r²SCAN predicts that Zn2La3Si2 [Immm] has a formation energy of -0.67 eV atom⁻¹.

r²SCAN predicts that Ga2Ag2MgCa [P-3m1] has a volume of 20.5 Å³/atom.

r²SCAN gives the 99Ru Mössbauer spectrum of RuRb2O4 [Pnma] an isomer shift (IS) at the Ru site relative to Ru metal of 0.46 mm/s, a Ru quadrupole coupling constant of 0.06 mm/s, an electric field gradient V_zz at Ru of 0.77 ×10²¹ V/m² and an electric field gradient asymmetry η at the ruthenium nucleus of 0.19.

r²SCAN+rVV10 gives MgK2F4 [I4/mmm] a calculated band gap E_g of 7.50 eV.

PET-OMAD-S+D3(BJ) (machine-learned potential) predicts that AgY2NaSe4 [P2/m] (external pressure of 4 GPa) has a volume of 21.4 Å³/atom.

HSE06 predicts that C12H20CuN10O6 [P-1] has a maximum absolute site-projected moment within Cu spheres of 0.74 Bohr magnetons.

r²SCAN gives Zr2MnNa3Se6 [C2/m] a magnitude of the Zr quadrupole coupling constant of 5.10 MHz and a highest ν_NQR(Zr) of 1.53 MHz.

r²SCAN predicts that In2ZnRh4Y [P4/mmm] has a bare conduction-electron plasma energy E_p of 3.52 eV, a minimum unscreened plasma energy over polarizations of 3.40 eV, a lowest plasmon energy of 12.68 eV, an α_s (opaque sample) of 47 %, a daylight transmission at 10 nm thickness of 25 % and a hyperbolic bandwidth of 0.00 eV.

PET-OMAD-S (machine-learned potential) gives MoTi2Ge2Si4 [C222] (remark: without LO-TO splitting) a highest phonon wavenumber at q = 0 (without LO–TO splitting) of 391 cm^-1.

r²SCAN+U gives La4Ni3O8 [I4/mmm] an electron occupation of the 5d subshell per lanthanum atom of 1.2, a barycentre of the filled part of the La 5d band referenced to the valence band edge E_v of -3.52 eV, an electron occupation of the 4f subshell per lanthanum atom of 0.2, a barycentre of the filled part of the La 4f band referenced to the valence band edge E_v of -2.52 eV, an electron occupation of the 3d subshell per nickel atom of 8.5 and a barycentre of the filled part of the Ni 3d band referenced to the valence band edge E_v of -2.61 eV.

r²SCAN gives melilite-type Be2LiNa2F7 (remark: signs depend on the cell's orientation) a second harmonic generation (SHG) coefficient d14 of 0.02 pm/V.

r²SCAN predicts that MnSiPO [Pmc2_1] has an elastic stiffness C11 of 136 GPa, an elastic stiffness C12 of 37.2 GPa, an elastic stiffness C13 of 18.7 GPa, an elastic stiffness C22 of 125 GPa, an elastic stiffness C23 of 28.1 GPa and an elastic stiffness C33 of 117 GPa.

LDA+SOC gives Ge3S2Se2Te2 [P3m1] a near-Fermi-level density of states (DOS, window half-width ≈ 0.2 eV) of 0.503 states/eV per atom.

optB88-vdW gives CuIrBa2 [R3m] a volume of 35.0 Å³/atom.

r²SCAN+rVV10 predicts that PuPbLi2Br8 [P-1] has a magnetic moment per atom of 0.33 μB per atom.

r²SCAN predicts that CuNi3 [Pmmm] has a daylight transmission at 10 nm thickness of 24 %, a hyperbolic bandwidth of 0.00 eV and an avg. Im ε_inter for λ from 800 to 2500 nm of 44.

r²SCAN gives PtRh3Nb2 [Cmmm] a volume of 15.2 Å³/atom.

r²SCAN+rVV10 gives C24H30Ho2O18P6 [P-1] (remark: 4f levels left out) a convex hull distance ΔE_hull of 85 meV/atom and a volumetric mass density of 2.30 g/cm³.

r²SCAN predicts that RuAs3O9 [P-1] has a valence band effective density of states N_v at 300 K of 4.5e+20 cm^-3, an E(VB) − E(VB−1) in the spin channel of the valence-band maximum of 0.26 eV and a depth of the opposite-spin valence-band top below the VBM of 0.04 eV.

r²SCAN predicts that InPtTiLi [F-43m] (temperature: 600, carriers: holes, doping: 19) has a hole mobility μ_h at 600 K along the second-highest-mobility axis (AMSET) of 11 cm² V⁻¹ s⁻¹, a fraction of hole scattering due to polar phonons in the pure crystal at 600 K of 88 %, a polar optical phonon scattering rate of holes in the pure crystal at 600 K of 81.6 per ps, an AMSET-calculated mobility at 600 K for a hole concentration of 10¹⁹ cm⁻³ of 10 cm² V⁻¹ s⁻¹, an AMSET-predicted p-type electrical conductivity at a carrier density of 10¹⁹ cm⁻³ and T = 600 K of 16 S/cm and a maximum p-type power factor along the best axis at 600 K from AMSET of 85.0 μW/(cm K²).

r²SCAN+U predicts that huntite-type YFe3B4O12 [R32] has a G of 60.9 GPa, an E of 164 GPa, a Poisson coefficient of 0.35, a volumetric mass density of 4.09 g/cm³, a bulk modulus (K) of 174 GPa and a universal anisotropic index of 1.7.

r²SCAN+rVV10 predicts that ScHBrCl [P6_3mc] (absolute temperature 300 K) has a median mean free path of heat-carrying phonons of 32 nm, a median phonon group velocity (heat-carrying modes) of 2.9 km/s and a median relaxation time of heat-carrying phonons of 9.4 ps.

G0W0+BSE gives C2F4 [P2_1/c] a ground-state direct-exciton binding energy of 4.013 eV, an excitation energy of the lowest-lying bright excitonic state of 6.540 eV and a real part of the complex refractive index at 589 nm with excitonic effects of 1.429.

r²SCAN+U gives the random-alloy phase of GdV0.625Al0.375O3 [Pnma] a formation energy of -3.39 eV atom⁻¹.